{"compound": "BaSrBiMgO6", "space_group": "F-43m", "method": "r²SCAN", "D(EF) [per eV per atom]": 0.50}
{"compound": "SrPd4As3", "space_group": "#123", "method": "r²SCAN", "D(EF) [per eV per atom]": 0.49}
{"compound": "Ti2Al", "space_group": "#62", "method": "r²SCAN", "D(EF) [per eV per atom]": 0.53}
{"compound": "Sc2Zr4Ga3N3", "space_group": "C2/c", "method": "r²SCAN", "D(EF) [per eV per atom]": 0.25}
{"compound": "PtAg3", "space_group": "#123", "method": "r²SCAN", "D(EF) [per eV per atom]": 0.33}
{"compound": "Ba3AlSn2O9", "space_group": "#164", "method": "r²SCAN", "D(EF) [per eV per atom]": 0.40}
{"compound": "CaRh2In", "space_group": "#225", "method": "r²SCAN", "D(EF) [per eV per atom]": 0.47}
{"compound": "Ti2AsTe2", "space_group": "#166", "method": "r2SCAN+rVV10", "D(EF) [per eV per atom]": 0.45}
{"compound": "SrNi2Cu3", "space_group": "Cmcm", "method": "r²SCAN", "D(EF) [per eV per atom]": 0.69}
{"compound": "Ni2AuAl", "space_group": "#123", "method": "r²SCAN", "D(EF) [per eV per atom]": 0.27}
{"compound": "Ni5Si3", "space_group": "#108", "method": "r²SCAN", "D(EF) [per eV per atom]": 0.28}
{"compound": "CaNi3As2", "space_group": "#12", "method": "r²SCAN", "D(EF) [per eV per atom]": 0.63}
{"compound": "Y3IrO", "space_group": "#63", "method": "r²SCAN", "D(EF) [per eV per atom]": 0.59}
{"compound": "La3ZnAl", "space_group": "#63", "method": "r²SCAN", "D(EF) [per eV per atom]": 0.68}
{"compound": "La5Ga3", "space_group": "P4/ncc", "method": "r²SCAN", "D(EF) [per eV per atom]": 0.77}
{"compound": "YMnCuGe2", "space_group": "#119", "method": "r²SCAN", "D(EF) [per eV per atom]": 0.42}
{"compound": "BaRu2BP", "space_group": "#107", "method": "r²SCAN", "D(EF) [per eV per atom]": 0.20}
{"compound": "FeNi3Pd6", "space_group": "P21/m", "method": "r²SCAN", "D(EF) [per eV per atom]": 0.72}
{"compound": "La2Cu3Zn4Al", "space_group": "P-4m2", "method": "r²SCAN", "D(EF) [per eV per atom]": 0.71}
{"compound": "Mg3Au2Al", "space_group": "#72", "method": "r²SCAN", "D(EF) [per eV per atom]": 0.32}
{"compound": "CuMnTiS4", "space_group": "#74", "method": "r²SCAN", "D(EF) [per eV per atom]": 0.27}
{"compound": "ScNiIrZn", "space_group": "Pmmm", "method": "r²SCAN", "D(EF) [per eV per atom]": 0.19}
{"compound": "TiFePt14", "space_group": "#123", "method": "r²SCAN", "D(EF) [per eV per atom]": 1.01}
{"compound": "Ba8P5Se", "space_group": "I-4", "method": "r2SCAN+rVV10", "D(EF) [per eV per atom]": 0.78}
{"compound": "MnPt3", "space_group": "#65", "method": "r²SCAN", "D(EF) [per eV per atom]": 0.80}
{"compound": "Ti2Cr4Zn3C3", "space_group": "#15", "method": "r²SCAN", "D(EF) [per eV per atom]": 0.27}
{"compound": "PdPtAu6", "space_group": "P4/mmm", "method": "r²SCAN", "D(EF) [per eV per atom]": 0.37}
{"compound": "ZrNbNi6", "space_group": "#187", "method": "r²SCAN", "D(EF) [per eV per atom]": 0.54}
{"compound": "Nb3Fe8Al", "space_group": "#160", "method": "r²SCAN", "D(EF) [per eV per atom]": 0.74}
{"compound": "Ti3TaRh4", "space_group": "#51", "method": "r²SCAN", "D(EF) [per eV per atom]": 0.81}
{"compound": "CaYRh2Ga", "space_group": "#44", "method": "r²SCAN", "D(EF) [per eV per atom]": 0.48}
{"compound": "LiSrPu2N4", "space_group": "Cmcm", "method": "r²SCAN", "D(EF) [per eV per atom]": 0.20}